DFT results

According to r²SCAN, Y3Cu2Ga in P-3m1 has an unscreened Drude plasma energy of 2.70 eV, a lowest bare plasma energy over all polarisations of 2.58 eV, a position of the lowest plasmon resonance of 12.63 eV, a solar absorptance at zero transmittance of 46 %, a luminous transmittance T$_{lum}$ for a 10 nm thin film of 33 % and a width of the photon-energy range with hyperbolic dispersion of 0.00 eV.
According to r²SCAN, Cu4 Si3 Sr2 Zn1 in P$\bar{4}$m2 has an unscreened Drude plasma energy of 4.98 eV, a lowest bare plasma energy over all polarisations of 4.47 eV, a position of the lowest plasmon resonance of 13.86 eV, a quasi-static Q$_{LSPR}$ (−ε$_{1}$/ε$_{2}$) at 633 nm of 0.54, a solar absorptance at zero transmittance of 37 % and a luminous transmittance T$_{lum}$ for a 10 nm thin film of 37 %.
At the r²SCAN level, C4 O1 Sc8 in R$\bar{3}$m shows an unscreened Drude plasma energy of 0.71 eV, a lowest bare plasma energy over all polarisations of 0.63 eV, a position of the lowest plasmon resonance of 12.36 eV, a solar absorptance at zero transmittance of 61 %, a luminous transmittance T$_{lum}$ for a 10 nm thin film of 42 % and a width of the photon-energy range with hyperbolic dispersion of 0.00 eV.
According to r²SCAN, Ir1 Ni7 in Fm$\bar{3}$m has an unscreened Drude plasma energy of 5.38 eV, a quasi-static Q$_{LSPR}$ (−ε$_{1}$/ε$_{2}$) at 633 nm of 0.46, a solar absorptance at zero transmittance of 27 %, a luminous transmittance T$_{lum}$ for a 10 nm thin film of 15 % and a ⟨ε$_{2}$^inter⟩ (800–2500 nm) of 53.
According to r²SCAN+rVV10, Ta2NbTe6 in C2/m has an unscreened Drude plasma energy of 2.19 eV, a lowest bare plasma energy over all polarisations of 1.21 eV, a position of the lowest plasmon resonance of 18.46 eV, a solar absorptance at zero transmittance of 59 %, a luminous transmittance T$_{lum}$ for a 10 nm thin film of 38 % and a width of the photon-energy range with hyperbolic dispersion of 0.00 eV.
At the r²SCAN level, Ba1 Ir1 Ni2 in R3m shows an unscreened Drude plasma energy of 2.48 eV, a lowest bare plasma energy over all polarisations of 1.07 eV, a position of the lowest plasmon resonance of 8.83 eV, a quasi-static Q$_{LSPR}$ (−ε$_{1}$/ε$_{2}$) at 633 nm of 0.24 and a solar absorptance at zero transmittance of 42 %.
At the r²SCAN level, Hf1 Ir1 Zn11 in C2/m shows an unscreened Drude plasma energy of 4.25 eV, a lowest bare plasma energy over all polarisations of 3.90 eV, a position of the lowest plasmon resonance of 13.86 eV, a quasi-static Q$_{LSPR}$ (−ε$_{1}$/ε$_{2}$) at 633 nm of 0.20, a solar absorptance at zero transmittance of 37 % and a luminous transmittance T$_{lum}$ for a 10 nm thin film of 24 %.
At the r²SCAN level, LaNiSb in P-6m2 shows an unscreened Drude plasma energy of 2.36 eV, a lowest bare plasma energy over all polarisations of 2.03 eV, a position of the lowest plasmon resonance of 12.59 eV, a solar absorptance at zero transmittance of 55 %, a luminous transmittance T$_{lum}$ for a 10 nm thin film of 37 % and a width of the photon-energy range with hyperbolic dispersion of 0.00 eV.